KCuAl2SeS3 [Ama2]
functional: HSE06
calculated Eg^dir: 3.00 eV

TaO2(OCN) [Pc]
functional: rVV10
calculated Eg^dir: 2.32 eV

Na3LuSb2 [Ibam]
functional: HSE06
calculated Eg^dir: 1.44 eV

TcAgP4 [C2/m]
functional: HSE06
calculated Eg^dir: 0.49 eV